Calculated properties

crystal	space group	case	functional	surface electron affinity [eV]
AlGeO3(11-20) surface	No. 162	9.7 Å slab	r2SCAN meta-GGA	4.93
NpO2(110) surface	No. 225	9.4 Å slab	r2SCAN meta-GGA	2.58